Calculated properties

With DFT (r2SCAN), we obtain for Cu2NiS3 [Cc] an elastic modulus c46 of -9.9 GPa. With r2SCAN+rVV10, we obtain for Ba3AgUS6 [R-3c] an elastic modulus c11 of 85.7 GPa, an elastic modulus c12 of 36.4 GPa, an elastic modulus c13 of 29.4 GPa, an elastic modulus c33 of 84.0 GPa, an elastic modulus c44 of 10.2 GPa and an elastic modulus c14 of -4.0 GPa. Calculations on La2BiO5 [C2] with DFT (r2SCAN) yield an elastic modulus c44 of 23.9 GPa, an elastic modulus c55 of 42.0 GPa, an elastic modulus c66 of 27.3 GPa, an elastic modulus c15 of -4.2 GPa, an elastic modulus c25 of -2.1 GPa and an elastic modulus c35 of -10.4 GPa. With DFT (r2SCAN), we obtain for Sr4CuZnW2O12 [P4/m] an elastic modulus c11 of 257 GPa, an elastic modulus c12 of 83.3 GPa, an elastic modulus c13 of 119 GPa, an elastic modulus c33 of 180 GPa, an elastic modulus c44 of 51.5 GPa and an elastic modulus c66 of 23.7 GPa. Calculations on Nb4GaGeC2 [P-6m2] with DFT (r2SCAN) yield an elastic modulus c11 of 295 GPa, an elastic modulus c12 of 118 GPa, an elastic modulus c13 of 164 GPa, an elastic modulus c33 of 272 GPa and an elastic modulus c44 of 156 GPa. With DFT (r2SCAN), we obtain for Co5FeS8 [F-43m] an elastic modulus c11 of 166 GPa, an elastic modulus c12 of 76.3 GPa and an elastic modulus c44 of 61.6 GPa. Calculations on MgNi2TeO6 [P21/c] with r2SCAN+U yield an elastic modulus c44 of 89.7 GPa, an elastic modulus c55 of 92.0 GPa, an elastic modulus c66 of 88.4 GPa, an elastic modulus c15 of 3.4 GPa, an elastic modulus c25 of 9.6 GPa and an elastic modulus c35 of 0.2 GPa. Calculations on Ba4RhCu [P2/m] with r2SCAN+rVV10 yield an elastic modulus c44 of 6.9 GPa, an elastic modulus c55 of 4.2 GPa, an elastic modulus c66 of 6.1 GPa, an elastic modulus c15 of -1.3 GPa, an elastic modulus c25 of -2.2 GPa and an elastic modulus c35 of -1.8 GPa.